Calculated properties

K₃NaCl₈F₄ [I4/mmm, no. 139] by HSE06 => m_e* 0.62 mₑ
ScNiIrSi₂ [I-4m2, no. 119] by r2SCAN => average volume of scandium atoms by Bader partitioning 11.1 Å^3, average volume of nickel atoms by Bader partitioning 12.7 Å^3, average volume of iridium atoms by Bader partitioning 23.0 Å^3, average volume of silicon atoms by Bader partitioning 13.3 Å^3
LiHgPd₂F₈ [C2/m, no. 12] by r2SCAN => d_NN(Pd–F) 1.96 Å, d_NN(Li–F) 2.05 Å, d_NN(Hg–F) 2.25 Å
dilithium naphthalenedicarboxylate [P2₁/c, no. 14], nitrogen at the oxygen position, Wyck. 4e, frac. coords [0.08, 0.04, 0.69] by r2SCAN+rVV10 with HSE06 band edges => zero-phonon energy for hole capture at a centre of charge -1 2.68 eV, Franck–Condon relaxation energy on hole trapping by the -1 charge state 0.61 eV, average phonon energy for hole capture in charge state -1 103 meV, HR factor S, lower limit (h⁺ capture, charge state -1) 5.9, classical barrier height E_b for nonradiative h⁺ capture at q = -1 1.77 eV, vertical emission energy for radiative hole capture by the -1 state 2.07 eV
Pnna BiTaO4(010) on P63/mmc MoSe2(0001) by r2SCAN+rVV10 with HSE06 band edges => valence-band edge of BiTaO₄ above that of MoSe₂ -0.618 eV, conduction-band edge of BiTaO₄ above that of MoSe₂ 2.19 eV
LaPd₂Al₄ [Pnma, no. 62] by r2SCAN => Al 3p orbital occupancy per atom 2.1, occupied Al 3p band centre relative to E_F -3.25 eV
MgFeTi₄O₁₀ [Amm2, no. 38] by r2SCAN+U => mean on-site force constant Φ_ii of Mg 170 N/m, mean on-site force constant Φ_ii of Fe 161 N/m, mean on-site force constant Φ_ii of Ti 362 N/m, mean on-site force constant Φ_ii of O 218 N/m
NaB₅C₁₀N₅ [Cm, no. 8] by r2SCAN => volume per atom 9.8 Å3/atom
Ag₂ZnSiSe₄ [I-4, no. 82], Zn 2p core electrons, reference: zinc, in space group 194 by r2SCAN => BE relative to the VBM 1021.45 eV, shift in binding energy -0.35 eV, initial-state contribution to the binding energy shift -1.40 eV, final-state relaxation component of ΔBE 1.05 eV
Mg₂NF [I4₁/amd, no. 141], (110)-plane biaxial strain: -2% by PET-OMat-S (machine-learned potential) => average lattice thermal conductivity at 300 K 13.49 W/mK, κ_L (⊥ c, 300 K) 15.45 W/mK, c-axis component of the lattice thermal conductivity tensor at 300 K 9.565 W/mK, mean phonon thermal conductivity κ_ph at 300 K, excluding phonon-isotope scattering 13.75 W/mK
MgZnSe₂ [P-4m2, no. 115], zinc on the magnesium site, at the defect's most favorable μ limit by r2SCAN+rVV10 with HSE06 band edges => formation energy with the Fermi level at midgap -0.04 eV
BeV₂O₆ [C2/c, no. 15] by r2SCAN => V quadrupolar coupling constant C_Q (absolute value) 3.79 MHz, highest ν_NQR(V) 0.741 MHz
Cs₃C₂Br [Cm, no. 8] by HSE06 => theoretical lowest direct bandgap 3.76 eV
3c-Fe₇Se₈ by r2SCAN => formation energy -0.32 eV per atom; vs measured: Fe7Se8 (α): formation enthalpy = -463.5 kJ/mol (298.15 K, direct synthesis calorimetry)
Eu2ZnP2 [Cmc21] by r2SCAN => formation energy -1.17 eV per atom
Li₂B₃O₄N [Cmc2₁, no. 36] by r2SCANh => theoretical lowest direct bandgap 8.18 eV, crystal density 3.11 g/cm3, ΔE vs. competing phases 83 meV/atom
Mg₅CdO₆ [C2/m, no. 12] by r2SCAN (remark: without LO-TO splitting) => ω_max(Γ) 589 cm⁻¹
TaNb₂Mn₉ [R-3m, no. 166] by r2SCAN => crystal density 8.35 g/cm3
Y₂Ga₂Al₃As₇ [R3m, no. 160] by r2SCAN => m_e* 0.12 mₑ
CH₄N₂Se [P4/nmm, no. 129], under 0.5 GPa pressure by HSE06+D3 => m_e* 0.73 mₑ
gurimite (barium orthovanadate), nitrogen at the oxygen position, Wyckoff site 6c, atomic coordinates 0, 0, 0.33 by r2SCAN with HSE06 band edges (remark: further charges may be stable) => charge-state transition level (0/-) referenced to the VBM 2.34 eV, charge-state transition level (0/-) under the CBM 3.04 eV
NiAl(110) on Ti-ended Ti2AlN(0001) (211 MAX structure) by r2SCAN+rVV10 => ideal work of separation (W_sep) 4.40 J/m^2, work of adhesion (limited to the metal's work of cohesion) 4.00 J/m^2, wetting angle θ 0 degrees, interface distance d_int 2.16 Å
Na₂Sb(SO₄)F₃ [Cmce, no. 64] by r2SCAN => electron effective mass along [001] 1.4 mₑ, electron effective mass along [010] 2.8 mₑ, conduction-band effective mass along a 10 mₑ
Cs₃Gd₂Cl₉ [P-3m1, no. 164] by r2SCAN+rVV10 => ΔE_hull 17 meV/atom, atomization energy per atom 4.20 eV per atom, crystal density 3.81 g/cm3